Formula	Space group	Case	Method	Remark	Result
chalcopyrite CdSiAs2	I-42d	-	r2SCAN+rVV10	-	lattice thermal conductivity along a at 300 K by the Boltzmann equation in r2SCAN 7.86 W/(m K); lattice thermal conductivity along b at 300 K by the Boltzmann equation in r2SCAN 7.86 W/(m K); lattice thermal conductivity along c at 300 K by the Boltzmann equation in r2SCAN 6.92 W/(m K); free path beyond which half of the heat is carried at 300 K by the Boltzmann equation in r2SCAN 208.7 nm; mean lattice thermal conductivity with one isotope of each element at 300 K by the Boltzmann equation in r2SCAN 7.66 W/(m K); share of the heat-carrying phonons' scattering that is by four-phonon collisions at 300 K by the Boltzmann equation in r2SCAN 14.5 %
monoclinic AgRuVO6	No. 15	-	DFT-r2SCAN	-	mean Bader basin volume (Ag) 14.9 Å³; mean Bader basin volume (Ru) 9.7 Å³; mean Bader basin volume (V) 6.2 Å³; mean Bader basin volume (O) 12.0 Å³
Ca5Bi3F	I4/mcm	self-trapped hole	r2SCAN+rVV10	no self-trapped carrier was found	trapping energy 0.00 eV
BaAu2S2	I41/amd	-	r2SCAN+rVV10	-	specific heat at 300 K 0.197 J/(g K)
monoclinic BaZn2	No. 12	-	DFT-r2SCAN	-	energy of formation -0.19 eV per atom
CuGaGeS4	I-4	-	DFT-HSE06	-	calculated least direct gap 2.76 eV
C49-TiSi2 on InP(001)	-	-	DFT-r2SCAN	-	interface energy 0.510 J/m²
triclinic C14H8CuF4N4O4	No. 2	-	r2SCAN+rVV10	-	hole mass (at 2° from [110]) 3.8 m_e; hole mass (at 11° from the normal to the ab plane) 46 m_e
Zr4CoPt	P4/mcc	-	PET-OMat-S (machine-learned potential)	-	volume 19.5 Å³ per atom
trigonal Rb2Hf(PO4)2	No. 147	-	r2SCAN+SOC	-	r2SCAN gap with the coupling 5.56 eV
Pnma Pt3Ge2 (100) on C2/c SrSiO3 (11-1)	-	-	r2SCAN+rVV10	this method failed a lab check: work of separation	work of separation 0.74 J/m²
Ba2InTiTe5	Cmc21	-	r2SCAN+rVV10	-	net moment 0.00 μB per atom